First-principles data

r²SCAN run on IrCo2Pt2 (P4/n, #85) finished: cell volume = 270.9 Å³, number of atoms in the cell = 20, volume per atom = 13.54 Å³
HSE12s run on BaZnGa2 (Cmcm, #63) finished: cell volume = 399.0 Å³, number of atoms in the cell = 16
r²SCAN run on K4Ag3SnF14 (R-3m, #166) finished: unit cell volume (hexagonal axes) = 1124 Å³, number of atoms in the cell = 66
PBEsol run on RbIBr2 (R-3m, #166) finished: unit cell volume (hexagonal axes) = 437.8 Å³, number of atoms in the cell = 12
r²SCAN+SOC run on Hf2ZrGa3Al6 (Fmmm, #69) finished: volume of the unit cell (Z = 4) = 822.6 Å³, volume per atom = 17.14 Å³
WC run on Ba3As2 (P-3m1, #164) finished: unit cell volume = 184.1 Å³, number of formula units Z = 1, volume per atom = 36.82 Å³
HSE06+D3 run on InSiTe3 (P-31m) finished: unit cell volume = 290.6 Å³, number of atoms in the cell = 10, volume per atom = 29.06 Å³
r²SCAN run on Sr2CaPd4In3 (P-4m2, #115) finished: conventional cell volume (Z = 1) = 244.7 Å³
r²SCAN run on Sc2RuN (I4mm, #107) finished: cell volume V (Z = 6) = 337.9 Å³, volume per atom = 14.08 Å³
r²SCAN run on Y3CrB7 (Cmcm, #63) finished: conventional cell volume = 512.2 Å³, number of atoms in the cell = 44
SevenNet-0 (machine-learned potential) run on SiC (Pmm2) finished: unit-cell volume = 86.25 Å³, number of atoms in the cell = 8, volume per atom = 10.78 Å³
TM run on ZrPtPd4 (F-43m) finished: unit-cell volume (24 atoms) = 383.5 Å³